HfTi₃Sn₂ in P6̄m2 by r2SCAN meta-GGA → crystallographic density Dx 8.15 g/cm3, E_compound − E_competing phases 38 meV atom⁻¹, cohesive energy 4.87 eV/atom, DOS at EF 0.09 per eV per atom